formula; space group; method; result
AgSbCl6; P42/m; r²SCAN+rVV10; occupied Cl 3p band center relative to the valence band maximum -2.48 eV
PuH2Cl6; C2/c; r²SCAN+rVV10; occupied Cl 3p band center relative to the valence band maximum -1.73 eV
Rb2TaSeCl5; I4mm; r²SCAN+rVV10; occupied Cl 3p band center relative to the valence band maximum -2.58 eV
TiTeSe4; C2/m; r²SCAN+rVV10; occupied Se 4p band center relative to the valence band maximum -3.15 eV